Simulation summary

According to r2SCANh, zinc-blende BeS (F-43m) has a theoretical band gap of 4.17 eV. As measured, it has a band gap of 5.5 eV. According to DFT (r2SCAN), triclinic dimagnesium diborate has a highest phonon frequency of 1579 cm-1, a highest longitudinal phonon frequency at gamma of 1571 cm-1, a mean phonon frequency of 570 cm-1, a Debye temperature of the mean phonon frequency of 1093 K, a widest phonon gap of 171 cm-1 and a zero point energy of 105.9 meV/atom. According to DFT (r2SCAN), Ti4Ir3Pd (Pmma) has a field gradient Vzz (Pd) of 5.49 ×10²¹ V/m², a field gradient's asymmetry (Pd) of 0.13, a quadrupole coupling size (Pd) of 87.6 MHz and a highest NQR line (Pd) of 26.2 MHz. According to PBEsol with spin–orbit coupling, Ba2IrO3 (Immm) has a phonon energy below which half of the resistivity at 77 K lies of 13 meV. According to DFT (r2SCAN), Zr5Al (P4/mmm) has an electrons outside the atoms per formula unit of 0.07. According to B1WC, Bi3SbS4Br4 (P1) (+2.4% (100) biaxial strain) has a theoretical smallest direct gap of 2.532 eV. According to r2SCAN+U shifted to the HSE06 gap, Fe2VO3(PO4) (Cm) has a theoretical onset above band gap of 0.36 eV, an onset of direct absorption at 10 per μm of 2.92 eV, a direct absorption at 589 nm of 2.1 per μm and an efficiency of an ideal solar cell 0.5 μm thick by direct absorption of 17.2 %. According to PBEsol+DMFT, SmMn2Sn2 (I4/mmm) (in the unit cell of SmMn2Ge2) has a largest lasting moment of a d shell in the paramagnet of 2.216 μB and a largest instantaneous moment of a d shell of 2.762 μB. At the r2SCAN+U level, low-temperature orthorhombic lanthanum copper oxide shows a net magnetic moment of 0.00 μB per atom. According to hybrid DFT (HSE06), the Sc self-interstitial in 3R-AgScO2 (remark: further charges may be stable) has a transition level above valence band (+3/+2) of 2.14 eV, a transition level below conduction band (+3/+2) of 1.38 eV, a transition level above valence band (+2/+1) of 2.31 eV, a transition level below conduction band (+2/+1) of 1.20 eV, a transition level above valence band (+1/0) of 2.80 eV and a transition level below conduction band (+1/0) of 0.71 eV. According to DFT (r2SCAN), GaSiF5 (Immm) has a formation energy of -2.84 eV per atom. At the DFT (r2SCAN) level, HfPd9Ga2 (P4/mmm) shows a states at the Fermi level per eV per atom of its element (Hf 5d) of 0.30, a states at the Fermi level per eV per atom of its element (Pd 4d) of 0.58, a states at the Fermi level per eV per atom of its element (Ga 4s) of 0.14 and a states at the Fermi level per eV per atom of its element (Ga 4p) of 0.14. According to hybrid DFT (HSE06), PtAu2F8 (P-1) has an electronic permittivity of 4.28, a refractive index of 2.07, a birefringence of 0.732, a reflectance below the gap of 0.121 and an electronic polarisability of 18.9 Å³ per formula unit. At the r2SCAN+rVV10 level, C4H4CoN2O6V2 (C2/c) shows a rms displacement at 298 K (C, a) of 0.117 Å, a rms displacement at 298 K (C, b) of 0.106 Å, a rms displacement at 298 K (C, c) of 0.160 Å, a rms displacement at 298 K (O, a) of 0.104 Å, a rms displacement at 298 K (O, b) of 0.117 Å and a rms displacement at 298 K (O, c) of 0.094 Å. At the r2SCAN+U level, YCrTeO6 (P-31c) shows a field gradient Vzz (Te) of 3.05 ×10²¹ V/m², a field gradient's asymmetry (Te) of 0.04, a field gradient Vzz (O) of 9.73 ×10²¹ V/m², a field gradient's asymmetry (O) of 0.72, a quadrupole coupling size (O) of 6.02 MHz and a highest NQR line (O) of 1.67 MHz. According to AM05, PbCoS2 (P4/nmm) (spins alternating (110) planes) has a density of states within about 0.4 eV of the Fermi level of 0.566 states/eV per atom. At the MACE-MPA-0 (machine-learned potential) level, ordered Zn0.5Cd0.5As2 (P2/m) shows a highest zone-centre vibration of the computed cell of 174.4 cm⁻¹ and an energy of mixing from CdAs2 and ZnAs2 in the P-3m1 structure of 11.85 meV/atom. At the r2SCAN with the gap of HSE06, with independent particles level, Ba2InOsO6 (Fm-3m) shows a film's extinction coefficient k at 193 nm of 0.53 and a film's refractive index n at 193 nm of 2.18. At the hybrid DFT (HSE06) level, La on Hf's site next to a vacancy of O in monoclinic HfO2 (P21/c) (remark: the host may rearrange around La_Hf(+2)) shows a binding energy (positive if they attract) (Fermi level at the host's own trapped hole's level) of 0.35 eV. According to DFT (r2SCAN), Ba2YTiO6 (Fm-3m) has an elastic constant (C11) of 265 GPa, an elastic constant (C12) of 75.4 GPa and an elastic constant (C44) of 59.3 GPa. According to DFT (r2SCAN), CaHg2F6 (P-31m) has a bulk modulus of 60 GPa. At the Boltzmann equation in r2SCAN level, Y3InN2 (P63/mmc) (remark: without scattering by electrons; metallic, and in good metals electrons carry most of the heat; the lattice part leaves out scattering by electrons, so may be too high) shows an electronic thermal conductivity by Wiedemann Franz at 300 K (PBEsol) of 27.00 W/(m K), a ratio of the lattice thermal conductivity in r2SCAN at 300 K in the best direction to that in the worst of 1.81, a lattice thermal conductivity in r2SCAN at 300 K in the worst direction of 3.40 W/(m K) and a mean lattice thermal conductivity at 300 K by the Boltzmann equation in r2SCAN of 5.23 W/(m K). At the r2SCAN with HSE06 band edges level, Co replacing Zn in CaZn2As2 (P-3m1) shows an emission width at 300 K (electron capture at charge 0) of 0.23 eV. According to hybrid DFT (HSE06), Ca12Al14O33 (I-4) has a theoretical least direct gap of 3.23 eV. Measurements on Ca12Al14O33 (C12A7 cage structure, I-43d) find an optical gap of 5.0 eV (approximate value).